MgGe4Se5 (R-3m) / r2SCAN+rVV10 / conventional cell volume (hexagonal axes): 652.8 Å³ / number of atoms in the cell: 30
Cu2CaSi (P6_3/mmc) / r2SCAN / unit cell volume: 141.9 Å³ / number of formula units Z: 2
AuBaP (I4_1md) / r2SCAN / cell volume: 307.1 Å³ / number of atoms in the cell: 12 / volume per atom: 25.59 Å³
BiAu3Se4 (I-42m) / PBEsol / unit cell volume (Z = 2): 435.6 Å³
PdPtGe2 (Pmn2_1) / PBE / unit-cell volume (Z = 2): 135.6 Å³
AlTaTiC (P6_3mc) / BEEF-vdW / unit cell volume (Z = 2): 113.2 Å³ / volume per atom: 14.15 Å³
InGa2AlO6 (R3) / PBEsol / volume of the conventional unit cell (hexagonal axes, 30 atoms): 302.2 Å³ / volume per atom: 10.07 Å³
NbSbS (Immm) / BEEF-vdW / volume of the conventional unit cell (Z = 4): 249.2 Å³
SnAlZn2Ba (I4mm) / HSE06 / volume of the unit cell (Z = 2): 244.2 Å³ / volume per atom: 24.42 Å³
IrInO4 (P2/c) / r2SCAN / unit cell volume: 140.9 Å³ / number of formula units Z: 2
IrNi6Mn (P4/mmm) / r2SCAN / unit cell volume (Z = 1): 92.08 Å³ / volume per atom: 11.51 Å³
SnSiO4 (C2/m) / rigid-ion Morse (force field) / cell volume V: 491.5 Å³ / number of formula units Z: 8
tungsten / EAM (force field) / unit cell volume (2 atoms): 31.70 Å³ / volume per atom: 15.85 Å³
cesium bromide (P6_3/mmc) / r2SCAN / unit cell volume: 193.9 Å³ / number of formula units Z: 2
AlFe3V2 (P4/mmm) / r2SCAN+rVV10 / cell volume V: 69.21 Å³ / number of atoms in the cell: 6
calcium zirconate (R3c) / rigid-ion Morse (force field) / unit cell volume (hexagonal axes): 398.8 Å³ / number of atoms in the cell: 30